First-principles data

r2SCAN+rVV10 predicts that PdGe3Te4 (Imm2) has a centroid of the occupied Te 5s PDOS (EF = 0) of -11.66 eV, an electron occupation of the 5p subshell per tellurium atom of 4.1 and a centroid of the occupied Te 5p PDOS (EF = 0) of -3.42 eV.
r2SCAN+rVV10 predicts that Tl3BiTe (P2_1/m) has a centroid of the occupied Bi 6p PDOS (EF = 0) of -2.71 eV, an electron occupation of the 5s subshell per tellurium atom of 1.7, a centroid of the occupied Te 5s PDOS (EF = 0) of -11.37 eV, an electron occupation of the 5p subshell per tellurium atom of 4.3 and a centroid of the occupied Te 5p PDOS (EF = 0) of -2.72 eV.
r2SCAN+rVV10 predicts that Rb3Sc2HfTe6 (C2/m) has a centroid of the occupied Te 5s PDOS (EF = 0) of -11.86 eV, an electron occupation of the 5p subshell per tellurium atom of 4.8 and a centroid of the occupied Te 5p PDOS (EF = 0) of -3.49 eV.
r2SCAN+rVV10 gives Tl4TeSe5 (I4/m) a centroid of the occupied Te 5p PDOS (EF = 0) of -4.24 eV, an electron occupation of the 4p subshell per selenium atom of 4.4 and a centroid of the occupied Se 4p PDOS (EF = 0) of -2.78 eV.
r2SCAN+rVV10 predicts that ThTe2Cl2 (C2/m) has a centroid of the occupied Te 5p PDOS (EF = 0) of -2.39 eV, an electron occupation of the 3p subshell per chlorine atom of 5.3 and a centroid of the occupied Cl 3p PDOS (EF = 0) of -4.49 eV.
r2SCAN+rVV10 predicts that LaMgSb2 (P4/nmm) has a centroid of the occupied Sb 5p PDOS (EF = 0) of -3.10 eV.
r2SCAN+rVV10 predicts that CrSiTe4 (C2/m) has a centroid of the occupied Te 5p PDOS (EF = 0) of -2.62 eV.
r2SCAN+rVV10 predicts that La8AsP3Se4 (R-3m) has a centroid of the occupied As 4p PDOS (EF = 0) of -2.55 eV, an electron occupation of the 3p subshell per phosphorus atom of 3.8, a centroid of the occupied P 3p PDOS (EF = 0) of -2.62 eV, an electron occupation of the 4p subshell per selenium atom of 4.5 and a centroid of the occupied Se 4p PDOS (EF = 0) of -4.13 eV.
r2SCAN predicts that Y4Ga2C (I4/mmm) has a centroid of the occupied C 2p PDOS (EF = 0) of -2.28 eV.
r2SCAN gives LaMnFeC2 (I-4m2) a centroid of the occupied Fe 3d PDOS (EF = 0) of -2.77 eV, an electron occupation of the 2p subshell per carbon atom of 3.3 and a centroid of the occupied C 2p PDOS (EF = 0) of -4.26 eV.
r2SCAN+rVV10 gives La7PS5 (Cmcm) a centroid of the occupied S 3p PDOS (EF = 0) of -4.60 eV.
r2SCAN+rVV10 gives SnTe (Pm-3m) a centroid of the occupied Te 5p PDOS (EF = 0) of -2.51 eV.
r2SCAN gives Y4BSe2S (I-4m2) a centroid of the occupied S 3p PDOS (EF = 0) of -5.14 eV.
r2SCAN gives HfNbSi2As2 (P4mm) a centroid of the occupied As 4s PDOS (EF = 0) of -11.08 eV, an electron occupation of the 4p subshell per arsenic atom of 3.5 and a centroid of the occupied As 4p PDOS (EF = 0) of -3.23 eV.
r2SCAN+rVV10 gives Ba2InBiSb (P2_1/m) a centroid of the occupied Bi 6s PDOS (EF = 0) of -11.02 eV, an electron occupation of the 6p subshell per bismuth atom of 4.0, a centroid of the occupied Bi 6p PDOS (EF = 0) of -2.40 eV, an electron occupation of the 5s subshell per antimony atom of 1.7, a centroid of the occupied Sb 5s PDOS (EF = 0) of -9.16 eV and an electron occupation of the 5p subshell per antimony atom of 4.6.
r2SCAN predicts that EuRh2P2 (I4/mmm) has a centroid of the occupied P 3p PDOS (EF = 0) of -5.17 eV.